DFT results

- Al4AsP3 in I-42m, tetragonal: HSEsol unit-cell volume 332.5 Å³, number of atoms in the cell 16
- KYbBr3 in Pm-3m: MACE-MPA-0 (machine-learned potential) unit-cell volume (Z = 1) 185.0 Å³, volume per atom 36.99 Å³
- LaPbO in P4/nmm, tetragonal: SevenNet-0 (machine-learned potential) unit-cell volume (6 atoms) 151.7 Å³
- willemite-II Si3N4 in I-43d: PET-OMat-S+D3(BJ) (machine-learned potential) unit-cell volume 268.4 Å³, number of atoms in the cell 28
- Ti3AlC2 MAX phase: r2SCAN+SOC unit-cell volume 152.0 Å³, number of atoms in the cell 12, volume per atom 12.67 Å³
- Ag2SnSe2Te in Cmc21: PBEsol unit-cell volume 688.2 Å³, number of formula units Z 4
- SrGaSi in P-6m2, hexagonal: r2SCAN unit-cell volume (3 atoms) 71.58 Å³, volume per atom 23.86 Å³
- Sr2CdO3 in Immm: PBEsol unit-cell volume (Z = 2) 186.1 Å³
- CdO in R3m, rhombohedral: PET-OMAD-S (machine-learned potential) unit-cell volume (hexagonal axes) 291.5 Å³, number of formula units Z 9
- MoTiN2 in R3m: PBE unit-cell volume (hexagonal axes) 146.9 Å³, number of atoms in the cell 12
- Sc2Ni3PtGa2 in P3m1: r2SCAN unit-cell volume 119.8 Å³, number of formula units Z 1, volume per atom 14.98 Å³
- SrIn4AgPd2 in Immm, orthorhombic: r2SCAN unit-cell volume 359.3 Å³, number of formula units Z 2
- Ruddlesden-Popper Sr2TiO4 in I4/mmm, tetragonal: PET-OMat-S (machine-learned potential) unit-cell volume (Z = 2) 195.3 Å³
- Li3TaO4 in P-421m: PBEsol unit-cell volume 152.1 Å³, number of formula units Z 2
- NaBiTc2O6 in R3, rhombohedral: r2SCAN unit-cell volume (hexagonal axes) 360.0 Å³, number of formula units Z 3
- Au3NbSe4 in P-43m: PBE+D3(BJ)-ATM unit-cell volume 216.5 Å³, number of formula units Z 1